According to LDA, CoTe₅ in Cmmm, orthorhombic has a unit cell volume of 322.8 Å³ and a number of formula units Z of 2. According to GGA-PBEsol, CoIn2GeO6 in R3 has a cell volume (hexagonal axes) of 331.9 Å³, a number of atoms in the cell of 30 and a volume per atom of 11.06 Å³. At the SevenNet-0+D3(BJ) (machine-learned potential) level, Al₂TeSeS₃ in Cm, monoclinic shows a cell volume V of 331.9 Å³ and a number of formula units Z of 2. At the r²SCAN level, AcPaC₂ in R3̄m, rhombohedral shows a conventional cell volume (hexagonal axes, Z = 3) of 231.8 Å³. At the optB88-vdW level, GaPd₆Te in P4/mmm, tetragonal shows a unit cell volume (8 atoms) of 131.4 Å³. At the r²SCAN level, OsBe₄Si in F4̄3m, cubic shows a volume of the unit cell (24 atoms) of 216.0 Å³. According to MACE-MPA-0 (machine-learned potential), Nb₃W₂Mo₃ in Immm, orthorhombic has a unit-cell volume (16 atoms) of 266.9 Å³ and a volume per atom of 16.68 Å³. At the rev-vdW-DF2 level, BaSrPt2Ge6 in Amm2 shows a volume of the unit cell (20 atoms) of 442.2 Å³. At the AM05 level, Ba2CoAgN in P4/mmm shows a unit cell volume (Z = 1) of 114.8 Å³. At the HSE06+D3 level, Bi₄Sb₂Se₃ in P3̄m1, trigonal shows a unit cell volume of 255.0 Å³ and a number of atoms in the cell of 9. At the r²SCAN level, W₃GeSi₅ in P4̄m2, tetragonal shows a cell volume V of 492.5 Å³ and a number of formula units Z of 4. According to MACE-MPA-0 (machine-learned potential), Ag₃PTe₄ in P4̄3m, cubic has a unit cell volume (8 atoms) of 251.7 Å³.